First-principles data

Nb3Ni (Pm-3n) | DFT (r2SCAN) | unit cell volume: 130.3 Å³ | number of formula units Z: 2 | volume per atom: 16.29 Å³
Ag2Cu4Ir (Imm2) | DFT (PBEsol) | unit cell volume (Z = 2): 187.1 Å³
BaAgPO4 (P-42_1m) | vdW-DF-C09 (remark: doubtful: it relaxed to a cell whose proportions differ from the given one's by over 8%) | unit cell volume: 249.2 Å³ | number of formula units Z: 2
YTc3Si2 (Cccm) | r2SCAN+rVV10 | unit cell volume (Z = 4): 389.3 Å³
ThAsTe (P4/nmm) | DFT (r2SCAN) | unit cell volume (6 atoms): 166.2 Å³
InGa5NPSb4 (Pmm2) | DFT (r2SCAN) | unit cell volume (12 atoms): 295.0 Å³
Ca3Sn (P6_3/mmc) | DFT (r2SCAN) | unit cell volume (Z = 2): 249.3 Å³
Mg2GaSn (I4/mmm) | HISS+SOC | unit cell volume (8 atoms): 169.1 Å³ | volume per atom: 21.14 Å³
TiGe (P6_3/mmc) | hybrid DFT (HSE06) | unit cell volume: 70.80 Å³ | number of formula units Z: 2
BaIn4Ge2Si (P4/mmm) | SevenNet-l3i5 (machine-learned potential) | unit cell volume (Z = 1): 216.6 Å³
SrAl2ZrO6 (P4/mmm) | DFT (PBEsol) | unit cell volume: 99.86 Å³ | number of formula units Z: 1
Ho5Mg24 (I-43m) | DFT (r2SCAN) | unit cell volume: 1408 Å³ | number of formula units Z: 2 | volume per atom: 24.27 Å³
In6GaAlSb8 (R3m) | DFT (PBEsol) | unit cell volume (hexagonal axes): 1592 Å³ | number of formula units Z: 3
Cu2SnS2Se (Cmc2_1) | PET-OMAD-S (machine-learned potential) | unit cell volume (24 atoms): 492.3 Å³
InY2AlN4 (P3m1) | CHGNet 0.3.0 (machine-learned potential) | unit cell volume: 128.0 Å³ | number of atoms in the cell: 8 | volume per atom: 16.00 Å³
NbCo3P2 (Pmn2_1) | r2SCAN+rVV10 | unit cell volume (Z = 6): 419.0 Å³
AcOI (P4/nmm) | r2SCAN+D4 | unit cell volume (6 atoms): 166.7 Å³
Cu3TaTe3Se (R3m) | DFT (r2SCAN) | unit cell volume (hexagonal axes): 614.2 Å³ | number of atoms in the cell: 24 | volume per atom: 25.59 Å³
SnGe2 (C2/m) | DFT (r2SCAN) | unit cell volume (Z = 4): 320.3 Å³
Mg2Y3 (P4/mmm) | DFT (LDA) | unit cell volume (Z = 2): 262.8 Å³
MgZrF6 (magnesium fluorozirconate) (P2_1/c) | DFT (r2SCAN) | unit cell volume: 243.0 Å³ | number of formula units Z: 2
RuPd2Ir3Si3 (Amm2) | DFT (r2SCAN) | unit cell volume: 254.9 Å³ | number of formula units Z: 2
Y4NiTe2Se (P2/m) | r2SCAN+rVV10 | unit cell volume: 209.0 Å³ | number of formula units Z: 1
Ga2CrReO8 (Cmmm) | DFT (r2SCAN) | unit cell volume: 248.6 Å³ | number of atoms in the cell: 24 | volume per atom: 10.36 Å³
Ba3MnIr3O14 (Cm) | DFT (r2SCAN) | unit cell volume: 564.5 Å³ | number of atoms in the cell: 42 | volume per atom: 13.44 Å³
Nb7C3N6 (P-31m) | DFT (r2SCAN) | unit cell volume: 188.8 Å³ | number of formula units Z: 1
Sr3Y4O9 (R3) | MACE-MPA-0 (machine-learned potential) | unit cell volume (hexagonal axes): 795.0 Å³ | number of formula units Z: 3
MnO (manganese monoxide) (R-3m) | DFT (PBEsol) | unit cell volume (hexagonal axes, Z = 3): 62.46 Å³
PbFe3Mn4O12 (R-3) | PBE+U | unit cell volume (hexagonal axes): 645.6 Å³ | number of atoms in the cell: 60
SC16 gallium(III) arsenide | Tersoff (force field) | unit cell volume: 327.8 Å³ | number of atoms in the cell: 16
CoRuAu2 (I-4m2) | DFT (r2SCAN) | unit cell volume: 122.5 Å³ | number of atoms in the cell: 8
beta-antimony(III,V) oxide | DFT (PBEsol) | unit cell volume: 307.3 Å³ | number of atoms in the cell: 24